First-principles data

Compound	Functional	Remark	Harmonic cV at 100 K [J/g·K]	Harmonic cV at 150 K [J/g·K]	Harmonic cV at 200 K [J/g·K]	Harmonic cV at 250 K [J/g·K]	Harmonic cV at 300 K [J/g·K]	Harmonic cV at 400 K [J/g·K]
amorphous Hf58Si27Al15 oxide	r2SCAN+rVV10	a learned potential made the glass	0.137	0.208	0.266	0.312	0.348	0.396